* Zr3SiO8 [I-42m]: DFT-r2SCAN powder d 3.22 pm/V, largest d with pump and harmonic polarised alike 4.40 pm/V, Miller ratio 0.068 pm/V
* Ru2ZrSc3 [P4/mmm]: DFT-r2SCAN quadrupole coupling size (Ru) 30.3 MHz, highest NQR line (Ru) 9.08 MHz
* Co2Fe2SmB [Cmm2]: DFT-r2SCAN density 8.25 g/cm³, energy above competing phases 114 meV/atom, states at Fermi level 0.39 per eV per atom
* Ga3Ru4Mo [I4/mmm]: DFT-r2SCAN reflectance (450 nm) 59 %, reflectance (550 nm) 56 %, reflectance (633 nm) 53 %, reflectance (650 nm) 54 %
* ordered Sr0.75Ca0.25F2 [I4/mmm]: DFT-r2SCAN hole mass (in the ab plane) 3.4 m_e, hole mass (along c) 3.4 m_e
* B2 YRh [Pm-3m]: DFT-r2SCAN unscreened plasma energy of free electrons 4.71 eV, lowest plasmon 10.50 eV, plasmonic quality −ε1/ε2 at 633 nm 0.58, sunlight absorbed by an opaque piece 40 %, daylight through a 10 nm film 48 %, mean interband ε2 from 800 to 2500 nm 33
* In2Au4AgCa [R-3m]: DFT-r2SCAN shear modulus 12.0 GPa, Young's modulus 33.8 GPa, Poisson ratio 0.40, density 11.8 g/cm³, hydrostatic bulk modulus 39.4 GPa, universal anisotropy index 18
* zinc-blende Si0.5Ge0.5, F_{i}-Sb_{Si} pair, an ordered alloy: DFT-r2SCAN (remark: F_i can rearrange into a lower defect) binding energy (positive if they attract) (Sb_Si(+1) + F_i(-1) → Sb_Si–F_i(0)) 0.40 eV
* Ta2LiNaS4 [P-3m1]: DFT-HSE06 formation energy -1.39 eV per atom
* ReZnF6 [R-3]: DFT-r2SCAN electron mass (in the ab plane) 8.9 m_e, electron mass (along c) 10 m_e
* SrHfTeO6 [P312]: DFT-r2SCAN volume 14.7 Å³ per atom
* Cr4MgCu2S8 [R-3m], at 300 K: DFT-r2SCAN frequency below which heat is carried in 100 nm grains (50%) 87 cm-1, frequency below which heat is carried in 100 nm grains (90%) 210 cm-1
* Pu2La2O7 [Fd-3m]: r2SCAN+U sizes of spin moments (with spin-orbit coupling, Pu) 3.39 μB, net spin moment (with spin-orbit coupling) 7.69 μB per formula unit
* ZrMg6Y2 [P6/mmm]: DFT-r2SCAN site moments (Y) -0.04 μB, site moments (Zr) 0.35 μB
* cubic Ti2C, point defect La_{Ti}, 1 in 32: DFT-HSE06 density of states within about 0.4 eV of the Fermi level 0.344 states/eV per atom
* WCuBa2O6 [I4/mmm], (1 1 2)-oriented surface, top layer a half-occupied layer of O, then O and Ba2CuWO2, from the bulk band edges: DFT-HSE06 surface electron affinity 3.34 eV